According to DFT (r2SCAN), Ta3Ru2In3 (P-62m) has a unit cell volume (Z = 1) of 145.1 Å³.
At the DFT (r2SCAN) level, RaIrPtO6 (P312) shows a conventional cell volume of 144.0 Å³, a number of atoms in the cell of 9 and a volume per atom of 16.00 Å³.
According to DFT (r2SCAN), Sr3Cu2Ge3 (Cmcm) has a unit cell volume (32 atoms) of 787.5 Å³.
According to r2SCAN+rVV10, MgRu3Os3Al2Si7 (P-1) has a cell volume V of 448.3 Å³ and a number of atoms in the cell of 32.
According to DFT-PBEsol, CaLaAu2 (Fm-3m) has a unit-cell volume of 389.3 Å³ and a number of formula units Z of 4.
At the PET-OMAD-S (machine-learned potential) level, TaAs2 (P-1) shows a conventional cell volume (6 atoms) of 106.2 Å³.
According to DFT (r2SCAN), AuAg2In (P3m1) has a unit-cell volume (Z = 1) of 75.26 Å³.
At the rev-vdW-DF2 level, Ge2Ga2Te5 (P-3m1) shows a conventional cell volume (Z = 1) of 243.9 Å³ and a volume per atom of 27.11 Å³.
At the DFT (r2SCAN) level, Pr3Cu3Sb4 (I-43d) shows a cell volume (Z = 4) of 942.8 Å³.
According to DFT (r2SCAN), Ta2Fe3Ga (P63/mmc) has a cell volume V (Z = 2) of 163.6 Å³ and a volume per atom of 13.63 Å³.
According to AM05, HgS (R3m) has a cell volume (hexagonal axes, 18 atoms) of 463.3 Å³.
At the DFT-PBE level, Ta3SbSe10 (Pm) shows a unit cell volume of 443.0 Å³ and a number of formula units Z of 1.